Cu4Bi (space group I4/m) by SOGGA => conventional cell volume (10 atoms) 143.9 Å³